Computed values

* FeNiSi2 in P21: PBE volume of the unit cell (Z = 2) 88.91 Å³
* Zr3Mg5 in I4/mmm: SOGGA11 volume of the unit cell (Z = 2) 371.7 Å³, volume per atom 23.23 Å³
* W2NbTe6 in Cm: rVV10 volume of the unit cell (18 atoms) 484.9 Å³
* VS3 in Cmcm: HSE06+D3(BJ) (remark: not the ground state; doubtful: a missing or small moment may come from starting with too little spin, or none) volume of the unit cell 257.0 Å³, number of formula units Z 4
* 3R-CuYO2: r2SCAN+rVV10 volume of the unit cell (hexagonal axes, Z = 3) 182.2 Å³
* Na in Im-3m: rSCAN volume of the unit cell (2 atoms) 76.74 Å³
* Ti2ZrHfO8 in I-4m2: PBEsol volume of the unit cell 290.7 Å³, number of formula units Z 2
* La4O4(O2)F2 in Pmm2: r²SCAN volume of the unit cell (12 atoms) 200.5 Å³, volume per atom 16.71 Å³
* KCdCl3 in Pm-3m: PBEsol+D3 volume of the unit cell 134.2 Å³, number of formula units Z 1, volume per atom 26.84 Å³
* chalcopyrite CdGeAs2: MS2 volume of the unit cell 400.0 Å³, number of formula units Z 4
* SnPt2Tm in P6_3/mmc: PBE volume of the unit cell 161.1 Å³, number of atoms in the cell 8, volume per atom 20.14 Å³
* SrBa3C6 in P2_1: r2SCAN+rVV10 volume of the unit cell 444.6 Å³, number of formula units Z 2